With PBEsol, we obtain for ordered Mg0.5Zn0.5Se (No. 160) (-3.6% equibiaxial strain in (0001), other strain components zero) a calculated lowest direct band-gap energy E_dir of 1.778 eV. Calculations on Pr2MgPtO6 (No. 14) with r²SCAN (remark: 4f levels left out) yield an energy above the ground-state hull of 0.0 meV/atom, a theoretical density of 8.03 g/cm³ and an E_form (SOC) of -2.684 eV/atom. With r²SCAN+rVV10, we obtain for OsBr2Cl6 (No. 14) an absolute local spin moment on Os including SOC of 1.02 μ_B. With HSE06, we obtain for Sb on Al's site in amorphous MgAl2O4 (mean over sites) (remark: this method missed its lab check; a learned potential made the glass) a vertical level position in the gap measured from EV, charge change +2 to +1 of 4.63 eV, a vertical trap depth below the conduction band edge for q = +2 → +1 of 0.58 eV, a vertical level position in the gap measured from EV, charge change +1 to +2 of 0.46 eV, a vertical trap depth below the conduction band edge for q = +1 → +2 of 4.72 eV, a vertical level position in the gap measured from EV, charge change +1 to 0 of 3.69 eV and a vertical trap depth below the conduction band edge for q = +1 → 0 of 1.48 eV. With r²SCAN, we obtain for BiAs3O6 (No. 198) (temperature: 300) a lattice thermal conductivity along the c axis at room temperature (BTE, r2SCAN) of 0.38 W/(m K). Calculations on ZrSnO4 (No. 13) with HSE06 yield an E_f of -2.6 eV/atom. Calculations on Ni3Cr(PO4)4 (No. 6) with r²SCAN+U yield a Vzz(Cr) of -10.0 ×10²¹ V/m², a Cr-site field-gradient asymmetry parameter of 0.90, an unsigned quadrupole coupling constant (QCC) of Cr of 36.3 MHz and a highest nuclear quadrupole resonance frequency of chromium of 20.4 MHz. Calculations on Tl2CuO4 (No. 88) with r²SCAN+U yield a compression modulus of 80 GPa. With r²SCAN+U, we obtain for Mn2CrF6 (No. 136) an E_f of -2.8 eV/atom. With HSE06, we obtain for a (101)-oriented BaAgTeF surface (No. 129) (terminated by Ba over AgF, from the bulk band edges) a surface EA of 0.8 eV. Calculations on KAgUS3 (No. 63) with r²SCAN+rVV10 yield an absolute local spin moment on U including SOC of 1.82 μ_B and a total spin moment M_spin with spin–orbit coupling (SOC) of 1.90 μB per formula unit. With r²SCAN, we obtain for Mg4Ag4Zn3 (I4/mmm) a real relative permittivity (n² − k²) at 633 nm of -17 and an imaginary part of the dielectric constant at a wavelength of 633 nm of 21. With r²SCAN, we obtain for CaRh2Cu4 (No. 139) an unscreened plasma energy of the conduction electrons of 4.59 eV, a lowest bare plasma energy over all polarisations of 4.41 eV, an energy of the lowest-lying plasmon of 9.71 eV, a plasmonic figure of merit −ε′/ε″ at 633 nm of 0.33, a fraction of incident sunlight absorbed by an opaque specimen of 38 % and a daylight transmittance of a 10 nm film of 27 %. Calculations on SbTeCl (No. 186) with r²SCAN+rVV10 yield an energy above the ground-state hull of 4 meV/atom, a cohesive energy per atom of 2.76 eV/atom, a theoretical density of 5.05 g/cm³ and an E_form (SOC) of -0.546 eV/atom. Calculations on Cd2ZnSe3 (Imm2) with r²SCAN+rVV10 yield an elastic modulus c44 of 26.6 GPa, an elastic modulus c55 of 26.1 GPa and an elastic modulus c66 of 10.2 GPa. With r²SCAN, we obtain for CaCuGe2O6 (No. 15) a magnetization M of 0.0 μB per atom.